| Crystal | Space group | System | Method | Remark | Result |
|---|---|---|---|---|---|
| cubic intermetallic MgTiNiCu | No. 216 | - | DFT (r2SCAN) | - | absorption of a small sphere in water (400 to 700 nm) 16 μm²/μm³; absorption of a small sphere in water (700 to 1350 nm) 7.3 μm²/μm³ |
| orthorhombic intermetallic Sr2Sn | No. 62 | at T = 600 K | DFT (r2SCAN) | - | cubic forces at classical thermal displacements percent of harmonic 27; four phonon percent of heat carrying phonons scattering 15; tunnelling percent of conductivity 27 |
| triclinic C8H10KNO6S | No. 2 | - | hybrid DFT (HSE06) | - | computed band gap 4.7 eV |
| orthorhombic intermetallic Sc3MnGa2 | No. 65 | - | DFT (r2SCAN) | - | formation energy -0.5 eV/atom |
| monoclinic intermetallic MgAg6Al3 | No. 11 | - | DFT (r2SCAN) | - | electrons per atom (filled shells, Ag 4d) 9.8; band centre from the Fermi level (filled shells, Ag 4d) -5.72 eV; electrons per atom (filled shells, Al 3p) 2.6; band centre from the Fermi level (filled shells, Al 3p) -3.94 eV |
| P21/m ZrSe3 (001) covered by Fm-3m Au (111) | - | - | r2SCAN+rVV10 | - | shortest distance across 2.67 Å; interface dipole 0.244 eV |
| HfSi on Si(001), with segregated B | - | - | r2SCAN with HSE06 band edges | this method failed its lab check | electron barrier 0.58 eV; hole barrier 0.54 eV |
| cubic Al12Si (aluminum silicide) | No. 204 | - | DFT (r2SCAN) | - | spread of the superconducting gap over the Fermi surface in r2SCAN, with any correction for spin-orbit coupling 19 %; London penetration depth without defects in r2SCAN, with any correction for spin-orbit coupling 31 nm; coherence length without defects in r2SCAN, with any correction for spin-orbit coupling 485 nm; product of λ and the phonons' mean square energy in r2SCAN, with any correction for spin-orbit coupling 367 meV²; logarithmic mean energy of the phonons that couple 21.5 meV |
| monoclinic K3Ca2UO6 (potassium calcium uranium oxide) | No. 12 | - | r2SCAN+U | - | mean Bader charge (K) 0.81 e; mean Bader charge (Ca) 1.55 e; mean Bader charge (U) 2.71 e; mean Bader charge (O) -1.37 e |
| orthorhombic CdCl2IK | No. 63 | - | r2SCAN+rVV10 | - | field gradient Vzz (K) -1.36 ×10²¹ V/m²; field gradient's asymmetry (K) 0.53; quadrupole coupling size (K) 1.99 MHz; highest NQR line (K) 1.04 MHz; field gradient Vzz (Cd) -18.4 ×10²¹ V/m²; field gradient's asymmetry (Cd) 0.00 |
| YAgSn | P63mc | (10-10) surface, ending in AgSn over 2 Y | DFT (r2SCAN) | - | outer atoms move out from slab middle (Ag) -0.03 Å; outer atoms move out from slab middle (Sn) 0.04 Å |
| Sn2Sb2Te5 | P-3m1 | (0001) surface | r2SCAN+rVV10 | - | surface energy 0.2 J/m2 |